{"compound": "melt-quenched amorphous 92.5SiO2-7.5P2O5 (mol%)", "method": "r2SCAN+rVV10", "remark": "a learned potential made the glass; the cells have voids", "density ρ [g cm⁻³]": 2.21}
{"compound": "AsN2Se2", "space_group": "C2/m, no. 12", "method": "r2SCAN+rVV10", "atomic volume [A^3/atom]": 22.4}
{"compound": "Pu3ICl7", "space_group": "P3m1, no. 156", "method": "r2SCAN+rVV10", "saturation magnetic polarisation Js [T]": 0.48, "spin polarization at EF [%]": 100}
{"compound": "SrPt2Ga2", "space_group": "P4/nmm, no. 129", "method": "r2SCAN", "dNN(Pt–Ga) [Å]": 2.52, "dNN(Sr–Pt) [Å]": 3.33}
{"compound": "Hf2C", "space_group": "Fd-3m, no. 227", "method": "r2SCAN", "bulk elastic modulus [GPa]": 153}
{"compound": "Ba3Al2P4", "space_group": "C2/c, no. 15", "method": "r2SCAN+rVV10", "bulk elastic modulus [GPa]": 50}
{"compound": "RuTa2O6", "space_group": "P42/mnm, no. 136", "method": "r2SCAN", "bulk elastic modulus [GPa]": 237}
{"compound": "RbMgAsI6", "space_group": "P312, no. 149", "system": "I self-interstitial", "method": "HSE06", "remark": "further charges may be stable", "transition level (-/+) above Ev [eV]": 1.69, "transition level (-/+) below Ec [eV]": 1.53}